CaSbF₅ (Cc, No. 9) / r2SCAN meta-GGA / principal component of the electric field gradient at the calcium site: 3.04 ×10²¹ V/m² / EFG asymmetry parameter η at the Ca site: 0.26 / Ca NQCC (absolute value): 3.00 MHz / highest Ca NQR frequency: 0.639 MHz / principal component of the electric field gradient at the antimony site: -25.8 ×10²¹ V/m² / EFG asymmetry parameter η at the Sb site: 0.38
uranyl oxide (UO₃) (Pm-3m, No. 221), conduction-band electrons / HSE06 + SOC / thermopower at 900 K for a doping level of 1e+18 cm⁻³: -854 uV/K / thermopower at 900 K for a doping level of 1e+19 cm⁻³: -656 uV/K / thermopower at 900 K for a doping level of 1e+20 cm⁻³: -458 uV/K / thermopower at 900 K for a doping level of 1e+21 cm⁻³: -261 uV/K
InNb₃Ta₂ (P4/mmm, No. 123) / r2SCAN meta-GGA / Bader volume averaged over Ta sites: 18.9 Å^3 / Bader volume averaged over Nb sites: 17.5 Å^3 / Bader volume averaged over In sites: 21.0 Å^3
InGa₄PBi₄ (R3m, No. 160) / optPBE-vdW / DOS within ~0.2 eV of EF: 0.166 states/eV per atom
Ba₃Sb₂O₈ (R-3m, No. 166), +1.2% (0001) biaxial strain / r2SCAN meta-GGA / volume per atom: 18 Å3/atom
Rb4CaNp3O12 (Im-3m) / r2SCAN meta-GGA / m*_DOS (electrons): 5.6 m₀ / effective density of states in the conduction band at room temperature: 3.4e+20 per cm³ / gap to the next-higher conduction band in the same spin channel: 0.00 eV / hole DOS mass mdh: 48 m₀ / effective density of states at the valence band edge at room temperature: 8.3e+21 per cm³ / separation of the two highest valence bands in the VBM spin channel: 0.00 eV
Al₃IrZr₃ (Cmcm, No. 63) / r2SCAN meta-GGA / bandwidth of hyperbolic dispersion: 0.00 eV / interband ε2 averaged over 800–2500 nm: 33
Ni₃O₈ (R-3, No. 148) / HSE06 hybrid DFT / computed band gap in one spin channel: 3.85 eV
SnRu (Pm-3m, No. 221), (110) face, 13.6-Å-thick slab / vdW-DF3-opt1 / computed bandgap: 0.0 eV
Y₆GeAs₅ (C2/m, No. 12) / r2SCAN meta-GGA / real permittivity ε′ at 633 nm: 4.3 / Im(ε) at 633 nm: 8.2
CoYCsCl₆ (C2, No. 5) / r2SCAN+U+rVV10 / Weiss temperature: -0.64 K
CsB₂PO₆ (C2/c, No. 15) / r2SCAN meta-GGA / formation enthalpy: -2.5 eV/atom
SnTi₂ZrS₈ (P3m1, No. 156) / DD-r2SCANH / computed widest gap in the density of states around EF: 1.130 eV / computed HOMO-LUMO gap: 1.130 eV
3R beta-CuSCN (R3m), electrons / r2SCAN + SOC / thermopower at room temperature for a doping level of 1e+18 cm⁻³: -717 uV/K / thermopower at room temperature for a doping level of 1e+19 cm⁻³: -519 uV/K / thermopower at room temperature for a doping level of 1e+20 cm⁻³: -322 uV/K / thermopower at room temperature for a doping level of 1e+21 cm⁻³: -136 uV/K
ordered FrBa₀.₅Sr₀.₅F₃ (Fm-3m, No. 225), +1% (111) biaxial strain / HISS / computed bandgap: 8.4 eV
Nb₄AlC₃(0001)/rhombohedral Al₂O₃(0001) / r2SCAN+rVV10 (remark: this method failed a lab check: work of separation) / work of separation: 1.57 J/m^2
Ni₄PdW (F-43m, No. 216) / r2SCAN meta-GGA / lowest optical phonon frequency at Γ (imaginary shown as negative): 105.5 cm^-1
C10H8N14O10 (P-1) / r2SCAN+rVV10 / ΔE(VB1–VB2): 0.37 eV
cubic double perovskite BiYBa₂O₆, conduction-band electrons / r2SCAN + SOC / peak relaxation-time-normalized power factor at room temperature: 11 ×10¹⁰ W/(m K² s) / peak relaxation-time-normalized power factor at 600 K: 29 ×10¹⁰ W/(m K² s) / peak relaxation-time-normalized power factor at 900 K: 48 ×10¹⁰ W/(m K² s)
C16H19NO2 (P21) / r2SCAN+rVV10 / N 2p electron count per atom (filled states): 3.5 / occupied N 2p band center relative to the valence band maximum: -3.71 eV
Ba₃V₂O₈(01-12)/Bi₂TeO₅(100) / r2SCAN+rVV10 / work of separation: 0.48 J/m^2 / minimum interfacial distance: 2.51 Å / interfacial dipole: -0.20 eV
SnBrI (Pnma), +1% biaxial strain in the (001) plane / r2SCAN+rVV10 / volume per atom: 35 Å3/atom
Pd5CuZn2 (Pbam) / r2SCAN meta-GGA / mean net atomic charge of Pd from Bader analysis: -0.26 e / mean net atomic charge of Cu from Bader analysis: 0.23 e / mean net atomic charge of Zn from Bader analysis: 0.54 e
Pd₄FeV (Pmmm, No. 47) / r2SCAN meta-GGA / vanadium 3d density of states at the Fermi energy per eV per vanadium atom: 1.44 / iron 3d density of states at the Fermi energy per eV per iron atom: 0.75 / palladium 4d density of states at the Fermi energy per eV per palladium atom: 0.28